Calculated properties

Crystal	Symmetry	Case	Method	Remark	Result
BaSr5Si2O10	Fmm2	-3.6% biaxial strain in the (001) plane	rigid-ion Morse (force field)	-	strain energy Es 16.88 meV/atom; average in-plane stress (σxx + σyy)/2 (tensile > 0) -4.779 GPa
K2GaAlSe4	C2/c	-	r2SCAN	-	D_calc 3.58 g/cm3; energy above the lowest-energy combination of other phases 0 meV/atom; cohesive energy 3.53 eV/atom
Ta2FePtSn2	I-42d	Sn vacancy (V_{Sn})	r2SCAN with HSE06 band edges	-	no. of unpaired e⁻ (charge 0) 2; no. of unpaired e⁻ (charge -1) 3; no. of unpaired e⁻ (charge -3) 1; no. of unpaired e⁻ (charge -4) 0.00
CdZn2O3	Cc	-	r2SCAN with spin–orbit coupling	The undoped crystal's own electrons and holes change the coefficient by 10 μV/K or more up to 10¹⁸ per cm³ at 600 K and up to 10¹⁹ at 900 K, and the second set's often at heavier doping and lower temperature too. Those values, of which some even have their sign reversed, hang on the gap, and on giving electrons and holes the same relaxation time. r2SCAN usually makes a gap too narrow. HSE06 gives these bands a gap of 1.72 eV	intrinsic S at T = 300 K along the principal axis with the smallest σ -826 uV/K; intrinsic S at T = 600 K along the principal axis with the smallest σ -373 uV/K; intrinsic S at T = 900 K along the principal axis with the smallest σ -238 uV/K
MgUCl6	C2/m	-	r2SCAN+rVV10 shifted to the HSE06 gap	-	n (E ∥ b, λ = 589 nm) 1.75; refractive index (589 nm, 4° from c) 1.81; refractive index at 589 nm nearly parallel to a* 1.83
KLiYF5	P21/c	-	r2SCAN shifted to the HSE06 gap	-	lowest photon energy with direct absorption coefficient α_dir ≥ 1 μm⁻¹ 9.51 eV; theoretical E_onset − Eg 0.07 eV; lowest photon energy with direct absorption coefficient α_dir ≥ 10 μm⁻¹ 10.37 eV; α_direct at λ = 589 nm 0.00 per μm; ideal PCE at 0.5 μm absorber thickness (direct transitions only) 0.0 %
Cs2KCu3As2	R-3m	-	PBEsol	-	average electronic part of the relative permittivity 7.259; isotropically averaged refractive index n(λ → ∞) 2.694
antiperovskite Ca3BiN	-	(110) face	r2SCAN	-	surface ionisation energy 1.99 eV